DFT results

At the r²SCAN with HSE06 band edges level, a Li dopant on a Be site in tetragonal magnesium beryllium selenide (MgBeSe2) (space group #122) (remark: further charges may be stable) shows an emission width at 300 K (electron capture at charge 0) of 0.41 eV.
At the r²SCAN+rVV10 level, monoclinic C6ON4 (space group #14) shows a mean electron effective mass of 3.70 electron masses.
According to r2SCAN, Sr4Ga2Si5 (space group P2/m) has a states at the Fermi level per eV per atom of its element (Sr 4d) of 0.31, a states at the Fermi level per eV per atom of its element (Ga 4s) of 0.015, a states at the Fermi level per eV per atom of its element (Ga 4p) of 0.24 and a states at the Fermi level per eV per atom of its element (Si 3p) of 0.29.
At the r²SCAN+U level, orthorhombic copper iron scandium oxide (CuFeSc2O6) (space group #73) shows a density of 4.58 g/cm³ and an energy above competing phases of 55 meV/atom.
According to HSE06+BSE, trigonal lanthanum bismuth oxide (LaBiO3) (space group #164) (same cell size and shape as YBiO3) (remark: doubtful) has a binding energy of the lowest direct exciton of 0.403 eV and a refractive index at 589 nm with excitons of 2.520.
According to r²SCAN+rVV10, monoclinic rubidium sodium mercury iodide (RbNaHgI4) (space group #11) has a formation energy of -1.03 eV per atom.
At the r2SCAN level, tetragonal potassium copper carbide (KCuC2) (space group #123) shows a calculated band gap of 1.83 eV.
According to r2SCAN, orthorhombic barium lanthanum titanium oxide (BaLa2Ti3O10) (space group #63) has an elastic constant (C44) of 78.7 GPa, an elastic constant (C55) of 96.8 GPa and an elastic constant (C66) of 50.5 GPa.
According to r2SCAN, tetragonal intermetallic Fe3Ni12Al (space group #123) has a field gradient Vzz (Al) of -0.06 ×10²¹ V/m², a field gradient's asymmetry (Al) of 0.00, a quadrupole coupling size (Al) of 0.196 MHz and a highest NQR line (Al) of 0.059 MHz.
According to r2SCAN, BaSr14Mg (space group Amm2) has a cohesive energy of 1.77 eV/atom and a density of 2.64 g/cm³.
At the r²SCAN with HSE06 band edges level, a C dopant on an O site in monoclinic tellurium pentoxide (Te2O5) (space group #4) (site at 0.03 0.65 0.1, multiplicity 2, Wyckoff letter a) (remark: further charges may be stable) shows a transition level above valence band (+2/0) of 1.59 eV, a transition level below conduction band (+2/0) of 1.57 eV, a transition level above valence band (0/-2) of 2.90 eV and a transition level below conduction band (0/-2) of 0.27 eV.
According to r²SCAN+rVV10 shifted to the HSE06 gap, hexagonal indium(II) sulfide (InS) (space group #194) has a refractive index at 589 nm (across c) of 2.69 and a refractive index at 589 nm (along c) of 2.93.